Formula  Space group  Method  Thermal expansion along c at 300 K by r2SCAN [10⁻⁶/K]
Ti3B4N  R-3m, No. 166  r2SCAN, quasi-harmonic to first order  7.1